Computed values

Rb₂C₂O₄ in Pbam, orthorhombic by DFT (r2SCAN) => energy above hull (E_hull) 29 meV per atom, cohesion energy 5.18 eV/atom, theoretical density 3.35 g/cc
PbFeO₄ (lead iron oxide) in P2/c, monoclinic by r2SCAN+U => energy above hull (E_hull) 117 meV per atom, theoretical density 7.84 g/cc, ΔH_f (incl. SOC) -1.081 eV/atom
C6H15NO4 in C2 by r2SCAN+rVV10 => energy above hull (E_hull) 193 meV per atom, cohesion energy 4.16 eV/atom, theoretical density 1.35 g/cc
Sr₃Ta₂VO₉ (strontium tantalum vanadium oxide) in P3̄m1, trigonal by r2SCAN+U => energy above hull (E_hull) 0.0 meV per atom, theoretical density 7.03 g/cc, ΔH_f (incl. SOC) -3.285 eV/atom
Rb₃NdY₂S₆ (rubidium neodymium yttrium sulfide) in C2/m, monoclinic by r2SCAN+rVV10 (remark: 4f levels left out) => energy above hull (E_hull) 3 meV per atom, theoretical density 3.86 g/cc
Cs₂HgPuBr₆ (cesium mercury plutonium bromide) in Pmmn, orthorhombic by r2SCAN+U => energy above hull (E_hull) 129 meV per atom, theoretical density 4.20 g/cc
Rb₂TcI₄Cl₂ in C2/m, monoclinic by r2SCAN+rVV10 => energy above hull (E_hull) 12 meV per atom, cohesion energy 3.05 eV/atom, theoretical density 4.42 g/cc, ΔH_f (incl. SOC) -1.184 eV/atom
NiGaRhO₄ (nickel gallium rhodium oxide) in P4₁22, tetragonal by r2SCAN+U => energy above hull (E_hull) 0.0 meV per atom, theoretical density 6.70 g/cc
CeEuCuTeSe₂ in Cmcm, orthorhombic by r2SCAN+rVV10 => energy above hull (E_hull) 54 meV per atom, cohesion energy 4.76 eV/atom, theoretical density 6.44 g/cc
Ba15SrCa4 in P4/mmm by DFT (r2SCAN) => energy above hull (E_hull) 21 meV per atom, cohesion energy 2.02 eV/atom, theoretical density 3.16 g/cc
PmLuSe₃ (promethium lutetium selenide) in Cmcm, orthorhombic by r2SCAN+rVV10 (remark: 4f levels left out) => energy above hull (E_hull) 0.0 meV per atom, theoretical density 7.26 g/cc
Ba₆Bi₃P (barium bismuth phosphide) in P2₁/c, monoclinic by r2SCAN+rVV10 => energy above hull (E_hull) 51 meV per atom, cohesion energy 3.60 eV/atom, theoretical density 5.31 g/cc, ΔH_f (incl. SOC) -1.143 eV/atom
PdGeTe₃ in C2/m, monoclinic by r2SCAN+rVV10 => energy above hull (E_hull) 82 meV per atom, cohesion energy 3.36 eV/atom, theoretical density 6.18 g/cc, ΔH_f (incl. SOC) -0.149 eV/atom
Tl₃Sn₂TaSe₆ (thallium tin tantalum selenide) in C2/m, monoclinic by r2SCAN+rVV10 => energy above hull (E_hull) 3 meV per atom, cohesion energy 3.82 eV/atom, theoretical density 7.65 g/cc, ΔH_f (incl. SOC) -0.570 eV/atom
Cm₄Rh₃Cu in Pmm2, orthorhombic by DFT (r2SCAN) (remark: One compound that might be among its lowest competing phases, Cm31Rh20 (structure by analogy, space group I4/mcm, with 102 atoms in its primitive cell), went uncalculated, so the energy above the hull may be too low) => energy above hull (E_hull) 9 meV per atom
YAg₂InS₄ (yttrium silver indium sulfide) in Imma, orthorhombic by DFT (r2SCAN) => energy above hull (E_hull) 61 meV per atom, cohesion energy 4.02 eV/atom, theoretical density 5.46 g/cc